Calculated properties

We ran HSE06 hybrid DFT on TaZr2MoP4 (Pmm2) and found that its E_f is -1.1 eV/atom.
When MgMnInO4 (P4122) is calculated with r2SCAN+U, the F_vib(50 K) is 68 meV per atom, the F_vib(100 K) is 67 meV per atom, the F_vib(200 K) is 59 meV per atom, the F_vib(298 K) is 44 meV per atom, the F_vib(600 K) is -37 meV per atom and the F_vib(1000 K) is -200 meV per atom.
We ran HSE06+SOC on negative charge carriers (e⁻) in SbB2O4F (P32) and found that its maximum S²σ/τ at 300 K is 8.8 ×10¹⁰ W/(m K² s), its maximum S²σ/τ at 600 K is 11 ×10¹⁰ W/(m K² s) and its maximum S²σ/τ at 900 K is 12 ×10¹⁰ W/(m K² s).
We ran r2SCAN+rVV10 on Al2S2ICl (Cm) and found that its m*h,b is 0.26 m_0 and its hole effective mass along [001] is 7.2 m_0.
When BaSrZnP2 (Cmc21) is calculated with HSE06 hybrid DFT, the computed band-gap energy is 1.3 eV.
We ran r2SCAN meta-GGA on Ba2SrIn (P4/mmm) and found that its stiffness matrix element C11 is 27.8 GPa, its stiffness matrix element C12 is 8.8 GPa, its stiffness matrix element C13 is 10.5 GPa, its stiffness matrix element C33 is 16.6 GPa, its stiffness matrix element C44 is 10.9 GPa and its stiffness matrix element C66 is 12.3 GPa.
We ran r2SCAN meta-GGA on CaGa2As2O7 (R32) and found that its conduction-band effective mass parallel to the ab plane is 1.1 m_0.
When KHg2RhF8 (P2/m) is calculated with r2SCAN shifted to the HSE06 gap, the index of refraction at 589 nm along a principal axis tilted 27° from a is 1.71, the refractive index for 589 nm light polarised parallel to the b-axis is 1.84 and the refractive index at 589 nm at 39° to the c axis is 1.91.